{"formula": "TcIr3", "sg": "P63/mmc", "xc": "r²SCAN", "unit cell volume (Z = 2) [Å³]": 113.1}
{"formula": "pyrite-type SnN2", "xc": "r²SCAN", "unit cell volume [Å³]": 131.6, "number of formula units Z": 4, "volume per atom [Å³]": 10.97}
{"formula": "Ti2N2S", "sg": "Cmc2_1, no. 36", "xc": "SevenNet-l3i5 (machine-learned potential)", "unit cell volume (Z = 4) [Å³]": 365.7, "volume per atom [Å³]": 18.28}
{"formula": "ZrNi2Si2", "sg": "I4/mmm, no. 139", "xc": "r2SCAN+SOC", "unit cell volume (Z = 2) [Å³]": 135.7}
{"formula": "CClN", "sg": "Pmmn, no. 59", "xc": "LDA", "conventional cell volume [Å³]": 105.0, "number of formula units Z": 2}
{"formula": "IrNi2Au", "sg": "Pmmm", "xc": "SevenNet-0 (machine-learned potential)", "cell volume [Å³]": 53.74, "number of atoms in the cell": 4}
{"formula": "ScAl26P27", "sg": "F-43m, no. 216", "xc": "B3LYP", "conventional cell volume [Å³]": 4579, "number of formula units Z": 4}
{"formula": "ordered InP0.2As0.6Sb0.2", "sg": "R3m, no. 160", "xc": "GGA-PBEsol", "cell volume V (hexagonal axes, 30 atoms) [Å³]": 865.6}
{"formula": "Nb3N", "sg": "Pnma", "xc": "GGA-PBEsol", "unit-cell volume (16 atoms) [Å³]": 236.2}
{"formula": "MnFe3Ni3Co", "sg": "Pmm2, no. 25", "xc": "GGA-PBEsol", "cell volume V (Z = 2) [Å³]": 175.4}
{"formula": "ScAlPAs", "sg": "P3m1, no. 156", "xc": "WC", "unit-cell volume [Å³]": 194.0, "number of atoms in the cell": 8, "volume per atom [Å³]": 24.25}
{"formula": "AgSe2O5", "sg": "C2/c", "xc": "r2SCAN+D3(BJ)", "unit cell volume (Z = 4) [Å³]": 479.4, "volume per atom [Å³]": 14.98}
{"formula": "Zr2MoSi2", "sg": "P4/mbm, no. 127", "xc": "r²SCAN", "unit cell volume (Z = 2) [Å³]": 171.2}
{"formula": "trigonal Te", "sg": "P3_121, no. 152", "xc": "GGA-PBE", "conventional cell volume [Å³]": 103.9, "number of atoms in the cell": 3}
{"formula": "CaRhN", "sg": "P4/mmm, no. 123", "xc": "GGA-PBEsol", "unit-cell volume (Z = 1) [Å³]": 47.09}
{"formula": "ordered K2S0.5Te0.5", "sg": "R-3m, no. 166", "xc": "PET-OMat-S (machine-learned potential)", "unit-cell volume (hexagonal axes) [Å³]": 727.0, "number of atoms in the cell": 18}
{"formula": "SnGeSeS3", "sg": "P1", "xc": "GGA-PBEsol", "unit cell volume [Å³]": 157.6, "number of formula units Z": 1}
{"formula": "La2AgPO2", "sg": "P6_3/mmc, no. 194", "xc": "r²SCAN", "volume of the conventional unit cell (Z = 2) [Å³]": 229.7}
{"formula": "HfPdAgAl", "sg": "P-42m, no. 111", "xc": "r²SCAN", "cell volume [Å³]": 270.9, "number of atoms in the cell": 16}
{"formula": "CaAg6Ga2", "sg": "P4/mmm", "xc": "MACE-MPA-0 (machine-learned potential)", "remark": "doubtful: it relaxed to a cell whose proportions differ from the given one's by over 8%", "conventional cell volume [Å³]": 179.9, "number of atoms in the cell": 9}
{"formula": "LiZn2GaO4", "sg": "I-42m, no. 121", "xc": "OFR2", "volume of the unit cell (Z = 2) [Å³]": 180.2, "volume per atom [Å³]": 11.26}
{"formula": "L21 Cu2NiSn", "xc": "GGA-PBEsol", "cell volume V (16 atoms) [Å³]": 213.6}
{"formula": "CoNi2InSb", "sg": "P3m1, no. 156", "xc": "mBEEF", "unit cell volume [Å³]": 75.27, "number of formula units Z": 1, "volume per atom [Å³]": 15.05}
{"formula": "ordered Al0.5In0.5B3N2P2", "sg": "Pm, no. 6", "xc": "PBE+D3(BJ)", "volume of the unit cell [Å³]": 206.6, "number of atoms in the cell": 16}
{"formula": "NiCu2Be2Ga", "sg": "I4/mmm, no. 139", "xc": "r²SCAN", "unit-cell volume [Å³]": 257.8, "number of atoms in the cell": 24, "volume per atom [Å³]": 10.74}
{"formula": "Rh3Al", "sg": "P63/mmc", "xc": "r²SCAN", "cell volume (8 atoms) [Å³]": 109.6}
{"formula": "Zr3Si4Te2", "sg": "I4/mmm", "xc": "r²SCAN", "cell volume [Å³]": 389.0, "number of atoms in the cell": 18}
{"formula": "RaAu2Cl6", "sg": "Immm, no. 71", "xc": "PET-MAD-S 1.6 (machine-learned potential)", "unit cell volume (Z = 2) [Å³]": 505.2}
{"formula": "LaNi2Al5", "sg": "Immm, no. 71", "xc": "r²SCAN", "unit cell volume [Å³]": 271.7, "number of formula units Z": 2}
{"formula": "ordered Sn0.75Si0.25O2", "sg": "R-3, no. 148", "xc": "MACE-MPA-0 (machine-learned potential)", "unit-cell volume (hexagonal axes) [Å³]": 373.1, "number of atoms in the cell": 36, "volume per atom [Å³]": 10.36}
{"formula": "TaNbP2", "sg": "Imm2", "xc": "r²SCAN", "volume of the conventional unit cell (8 atoms) [Å³]": 126.8}
{"formula": "SrY3HfN5", "sg": "P2_1/m, no. 11", "xc": "r²SCAN", "unit cell volume [Å³]": 1162, "number of formula units Z": 8, "volume per atom [Å³]": 14.53}